With DFT (r2SCAN), we obtain for LaPd2Au (Pmma) a shear modulus of elasticity of 33.4 GPa, a Young's modulus of 90.6 GPa, a negative ratio of transverse to axial strain of 0.36, a mass density of 11.1 g/cc and a bulk modulus (K) of 103 GPa.